When Mg<sub>4</sub>VO<sub>5</sub> (R-3m, No. 166) (temperature: 300) is calculated with r2SCAN+U (remark: without scattering by spins), the mean lattice thermal conductivity with one isotope of each element at 300 K by the Boltzmann equation in r2SCAN+U is 28.26 W/(m K).
When Ni34Mn3O40 (I4/mmm) is calculated with r2SCAN+U (remark: without scattering by spins), the mean lattice thermal conductivity with one isotope of each element at 300 K by the Boltzmann equation in r2SCAN+U is 16.66 W/(m K).